DFT results

Q: What does SG4 give for Pt₃Ca₂Si [R3̄m]?
A: The unit cell volume (hexagonal axes, Z = 3) is 316.4 Å³.